r2SCAN+U run on AgF₇V [#63] finished: volume of the unit cell = 520.2 Å³, number of formula units Z = 4
PET-MAD-S 1.6 (machine-learned potential) run on AsBaPd [#187] finished: volume of the unit cell = 78.47 Å³, number of atoms in the cell = 3, volume per atom = 26.16 Å³